Simulation summary

| crystal | space group | system | theory | remark | result |
|---|---|---|---|---|---|
| MnPd8Ga2 | C2/m | - | r2SCAN | - | states at the Fermi level per eV per atom of its element (Mn 3d) 0.17; states at the Fermi level per eV per atom of its element (Pd 4d) 0.30; states at the Fermi level per eV per atom of its element (Ga 4s) 0.085; states at the Fermi level per eV per atom of its element (Ga 4p) 0.31 |
| HgN2I2 | C2/m | - | r²SCAN+rVV10 | - | energy above hull 38 meV/atom; cohesive energy 2.83 eV/atom; density 5.15 g/cm³; formation energy with spin-orbit coupling -0.176 eV/atom |
| Sr2LaBiO6 | P21/c | - | r2SCAN | - | percent change of axes for 1 percent of volume (a) 0.34; percent change of axes for 1 percent of volume (b) 0.28; percent change of axes for 1 percent of volume (c) 0.35 |
| CaSb2TiO6 | No. 146 | - | r2SCAN | - | static permittivity 13.3 |
| α-SnS | Pnma | +3% biaxial strain in the (001) plane, other dimensions held | LDA | - | lowest optical phonon at the zone centre (negative if imaginary) 37.68 cm⁻¹ |
| rock-salt MgSe | - | -2.25% [111] uniaxial strain, lateral dimensions fixed | r2SCAN | - | energy relative to the unstrained cell 4.432 meV/atom; uniaxial stress, positive in tension -3.087 GPa |
| ScZr2MgN | No. 123 | biaxial ε∥ = +0.8%, (001) plane | HISS | without LO-TO splitting | top optical phonon 535 cm-1 |
| Li3Sc(BO3)2 | No. 14 | - | r2SCAN | - | shear modulus 53.9 GPa; Young's modulus 137 GPa; Poisson ratio 0.27; density 2.65 g/cm³; hydrostatic bulk modulus 98.1 GPa; universal anisotropy index 0.61 |
| MgPd4Sn | C2/m | - | r2SCAN | - | states at Fermi level with spin-orbit coupling 0.37 per eV per atom |
| Sr2IrPt3Ge4 | P-4m2 | - | r2SCAN | - | field gradient Vzz (Sr) 1.80 ×10²¹ V/m²; field gradient's asymmetry (Sr) 0.34; quadrupole coupling size (Sr) 13.3 MHz; highest NQR line (Sr) 2.20 MHz |
| ordered Cu3Ta0.5Nb0.5S4 | No. 115 | - | r2SCAN | - | mean Bader basin volume (Cu) 14.2 Å³; mean Bader basin volume (Ta) 12.9 Å³; mean Bader basin volume (Nb) 12.7 Å³; mean Bader basin volume (S) 27.5 Å³ |
| Zr2FeIn3 | P63/mmc | - | PBEsol | not the ground state | elastic Debye temperature 332.1 K |
| ordered In0.5Ga2.5As2 | No. 160 | - | r²SCAN+rVV10 | - | reflectance (450 nm) 42 %; reflectance (550 nm) 36 %; reflectance (633 nm) 33 %; reflectance (650 nm) 33 % |
| Bi2PdO4 | No. 130 | - | r2SCAN | - | quadrupole coupling size (O) 3.88 MHz; highest NQR line (O) 1.14 MHz |
| Ra2Cu2Cm2Ti2O11 | No. 123 | - | r²SCAN+U | - | nearest neighbours (Ti–O) 1.85 Å; nearest neighbours (Cu–O) 1.97 Å; nearest neighbours (Cm–O) 2.47 Å; nearest neighbours (Ra–O) 2.81 Å |
| LaZnPO | No. 129 | vacant O site (Va_O), under the most favorable growth conditions for the defect | r²SCAN with HSE06 band edges | further charges may be stable | formation energy with Fermi level in mid gap 0.56 eV |